DFT results

Task: estimate the r2SCAN+rVV10 result for triclinic C₁₄H₂₈Co₃N₆O₂₀P₄ [P1̄].
Answer: m*_DOS (electrons) 15 m0, N_c at 300 K 1.4e+21 cm^-3, energy distance to the next-lowest conduction band with the same spin orientation 0.46 eV, m*_DOS,h 19 m0, VB effective density of states at 300 K 2.1e+21 cm^-3 and energy separation to the next valence band of the same spin 0.01 eV

Task: estimate the DFT (r2SCAN) result for orthorhombic ThBrF₃ [Pnma].
Answer: m*_DOS (electrons) 5.4 m0, N_c at 300 K 3.2e+20 cm^-3, gap to the next-higher conduction band 0.00 eV, hole effective mass m_p* 2.3 m0, m*_DOS,h 4.8 m0 and VB effective density of states at 300 K 2.7e+20 cm^-3